AsO₆SbTl₆ (space group Cm) / DFT-PBE / cell volume 651.1 Å³ / number of formula units Z 2
Ba₃CdO₆Pt (space group R3̄c) / DFT-r2SCAN / cell volume V (hexagonal axes) 1065 Å³ / number of atoms in the cell 66
Hf₂MnNi₂ (space group Immm) / DFT-PBEsol / volume of the unit cell 149.4 Å³ / number of atoms in the cell 10
Co₄Rh (space group I4/m) / DFT-r2SCAN / unit cell volume 116.5 Å³ / number of formula units Z 2 / volume per atom 11.65 Å³